DFT results

- Ra2NpS4 (space group Pbam, #55): r2SCAN+rVV10 magnetisation 0.16 T
- Zr3Fe4Sn4 (space group Pnma, #62), 119Sn Mössbauer spectrum: DFT (r2SCAN) mean isomer shift against CaSnO3 or SnO2 1.62 mm/s
- TaNb5Ru6 (space group Cmmm): DFT (r2SCAN) interband ε2 (3 eV) 30, interband ε2 (5 eV) 17
- C16H14Ag2CuN6 (space group C2/c, #15): r2SCAN+rVV10 effective density of valence states at 300 K 1.8e+20 per cm³, distance to the next valence band of its spin 0.54 eV, distance to the valence top of the other spin 0.01 eV
- C3BrN (space group P2_1/m, #11): r2SCAN+D3(BJ) formation energy 0.7 eV/atom
- K3Na6As2P (space group Immm, #71): DFT (r2SCAN) formation energy -0.5 eV/atom
- Hf2NbAl (space group Cmcm, #63): r2SCAN+SOC (remark: doubtful: it includes the strain energy of another functional's geometry) formation energy -0.3 eV/atom
- LaAuTe (space group P4/nmm): DFT (PBEsol) formation energy -1.1 eV/atom
- MgCrTi(PO4)3 (space group R3c): r2SCAN+U electrons per atom (filled shells, Cr 3d) 4.0, band centre from the valence band top (filled shells, Cr 3d) -2.30 eV, electrons per atom (filled shells, Ti 3d) 1.9, band centre from the valence band top (filled shells, Ti 3d) -4.85 eV, electrons per atom (filled shells, P 3p) 1.0, band centre from the valence band top (filled shells, P 3p) -6.07 eV
- Mg3VCoNi(110) surface (space group F-43m, #216): DFT (r2SCAN) work function 3.1 eV
- cubic CuCl(110)/tetragonal Ga2AsP(100) [zincblende (110)] heterojunction, fit 3: hybrid DFT (HSE06) (remark: this method missed its lab check) valence offset (film less substrate) 0.23 eV, conduction offset (film less substrate) 0.82 eV
- Nb3V2Cr (space group Cmmm, #65): HSEsol calculated band gap 0.0 eV